| Formula | Space group | Theory | Remark | Result |
|---|---|---|---|---|
| KLiCu2Br4 | I222 | r2SCAN | - | conventional cell volume 445.5 Å³; number of formula units Z 2 |
| Pt2CuIn | I4/mmm | r2SCAN | - | conventional cell volume (8 atoms) 123.3 Å³ |
| Hg2Zn3S3Te2 | Cm | r2SCAN | - | conventional cell volume 506.6 Å³; number of atoms in the cell 20 |
| Ga3AlPAs3 | Pmm2 | PBEsol+D3 | - | conventional cell volume (8 atoms) 177.2 Å³ |
| BTe | Fmm2 | PET-MAD-S 1.6+D3(BJ) (machine-learned potential) | - | conventional cell volume 334.5 Å³; number of atoms in the cell 16 |
| Sn5Ge7 | C2 | r2SCAN | - | conventional cell volume (Z = 2) 601.4 Å³ |
| MgSnAs2 | R3m | LDA | - | conventional cell volume (hexagonal axes) 322.4 Å³; number of formula units Z 3 |
| FePd12In3 | P4/mmm | r2SCAN | - | conventional cell volume (Z = 1) 249.4 Å³ |
| BaHfSi3O9 | P-6c2 | r2SCAN | - | conventional cell volume 398.2 Å³; number of atoms in the cell 28 |
| Ca2Mg4AsP3 | P-3m1 | r²SCAN+rVV10 | - | conventional cell volume 436.0 Å³; number of atoms in the cell 20; volume per atom 21.80 Å³ |
| Li2CoTiO4 | P-1 | rigid-ion Morse (force field) | - | conventional cell volume 146.1 Å³; number of atoms in the cell 16; volume per atom 9.134 Å³ |
| Au3Fe | C2/m | EAM (force field) | - | conventional cell volume (Z = 2) 124.0 Å³ |
| Rb2Ag(CO3)2 | C2/m | r2SCAN | - | conventional cell volume (22 atoms) 351.3 Å³; volume per atom 15.97 Å³ |
| Cs4Ge(P2Se6)2 | Pca21 | RPBE | it relaxed far from the starting structure | conventional cell volume 3557 Å³; number of formula units Z 4; volume per atom 42.35 Å³ |
| Li5H4F | R-3m | HSE06 | - | conventional cell volume (hexagonal axes, 30 atoms) 239.8 Å³ |
| Sn2STe | Pmc21 | r2SCAN | - | conventional cell volume 241.5 Å³; number of formula units Z 2 |
| Hf2Ta3NbC4 | C2 | PBEsol | - | conventional cell volume 269.8 Å³; number of formula units Z 2 |
| cubic BaZrO3 | Pm-3m | PBEsol | - | conventional cell volume 73.30 Å³; number of atoms in the cell 5 |
| Pt2Al | I4/mmm | PBEsol | - | conventional cell volume 86.47 Å³; number of atoms in the cell 6 |
| CuGa2AsS2 | I-4m2 | r2SCAN | - | conventional cell volume 239.6 Å³; number of atoms in the cell 12 |
| B2PSb | R3m | revPBE+D3(BJ)+SOC | - | conventional cell volume (hexagonal axes) 172.1 Å³; number of formula units Z 3 |
| Sc2TiRh3 | Cmmm | r2SCAN | - | conventional cell volume 191.7 Å³; number of formula units Z 2; volume per atom 15.98 Å³ |
| Cd2Zn3S4Se | R3m | PET-MAD-S 1.6 (machine-learned potential) | - | conventional cell volume (hexagonal axes, 30 atoms) 673.4 Å³; volume per atom 22.45 Å³ |
| CdHg2Te3 | Cmc21 | Stillinger-Weber (force field) | - | conventional cell volume (24 atoms) 811.0 Å³ |
| Ba2AuP | Fm-3m | r²SCANh | - | conventional cell volume 489.6 Å³; number of atoms in the cell 16 |
| PbGeF8 | Cmmm | r2SCAN | - | conventional cell volume (20 atoms) 260.0 Å³ |
| InAlP2 | P3m1 | PBEsol | - | conventional cell volume 91.23 Å³; number of formula units Z 1; volume per atom 22.81 Å³ |
| CsRb3Br4F4 | Amm2 | HSE06 | - | conventional cell volume 690.7 Å³; number of formula units Z 2 |
| ferroelectric lithium niobate | R3c | MACE-MPA-0 (machine-learned potential) | - | conventional cell volume (hexagonal axes) 335.5 Å³; number of atoms in the cell 30 |
| rock-salt zinc telluride | Fm-3m | r2SCAN | - | conventional cell volume 187.5 Å³; number of atoms in the cell 8 |
| BaCaSr2Zr4O12 | Imm2 | MACE-MPA-0 (machine-learned potential) | - | conventional cell volume (40 atoms) 600.4 Å³; volume per atom 15.01 Å³ |
| gruzdevite (Cu6Hg3Sb4S12) | - | r2SCAN | - | conventional cell volume (hexagonal axes) 1632 Å³; number of atoms in the cell 75 |